Simulation summary

Compound & Symmetry & System & Method & Result \\
\hline
LaPdPt2Si2 & P-3m1 & - & r2SCAN & bare conduction-electron plasma energy Ep 4.88 eV; minimum Drude plasma frequency over polarization directions 1.52 eV; lowest volume plasmon energy Ep 15.46 eV; plasmonic quality factor −ε1/ε2 at 633 nm 0.25; fraction of incident sunlight absorbed by an opaque specimen 41 %; fraction of daylight transmitted by a 10-nm-thick film 39 % \\
BaCoRhGe2 & I-4m2 & - & PBEsol & lowest zone-centre optic mode frequency (negative when imaginary) 102.3 cm⁻¹; basal-plane ρe-ph at 300 K 30.87 micro-ohm cm; phonon-limited electrical resistivity ρc at 300 K 13.06 micro-ohm cm; λe-ph 0.165; electron mean free path λ (300 K) 13.53 nm \\
Y3MgAlS7 & P63 & at T = 600 K & r2SCAN & median mean free path of heat carriers 14 nm; thermal-conductivity-weighted median phonon group velocity 2.9 km/s; median phonon lifetime (heat-carrying modes) 4.3 ps \\
Hg4SiGe3 & Pmm2 & - & SOGGA & N(E) within ~0.2 eV of EF 0.508 states/eV per atom \\